Calculations on BaCaFe<sub>4</sub>O<sub>7</sub> (Cc) with r²SCAN+U yield a cell volume V (52 atoms) of 729.0 Å³.
Calculations on Fe3Sn (Fm-3m) with PW91 yield a volume of the unit cell of 217.8 Å³, a number of formula units Z of 4 and a volume per atom of 13.61 Å³.
Calculations on rock-salt LaSe (Fm-3m) with optB88-vdW yield a conventional cell volume of 227.3 Å³ and a number of atoms in the cell of 8.
Calculations on Au (Fm-3m) with MACE-MPA-0 (machine-learned potential) yield a unit-cell volume (4 atoms) of 72.33 Å³.